First-principles data

compound	space group	functional	result
spinel Cr$_{2}$LiO$_{4}$	-	DFT-PBEsol	cell volume 544.9 Å³; number of atoms in the cell 56; volume per atom 9.731 Å³
CaCuGaLa	#216	r²SCAN+SOC	cell volume (Z = 4) 392.5 Å³; volume per atom 24.53 Å³
Cs$_{2}$O$_{4}$RbTc	#121	DFT-HSE06	cell volume 389.1 Å³; number of atoms in the cell 16
BiClF$_{2}$	#123	PET-MAD-S 1.6 (machine-learned potential)	cell volume 110.8 Å³; number of atoms in the cell 4
BaRh3Ge2	P6/mmm	DFT-r2SCAN	cell volume (Z = 1) 109.8 Å³
Ge$_{4}$MgNi$_{15}$	#123	DFT-r2SCAN	cell volume 223.2 Å³; number of atoms in the cell 20; volume per atom 11.16 Å³
Ca$_{2}$NNa$_{5}$	#166	DFT-r2SCAN	cell volume (hexagonal axes, 24 atoms) 757.4 Å³
NTaZr	#129	HSEsol	cell volume (6 atoms) 84.54 Å³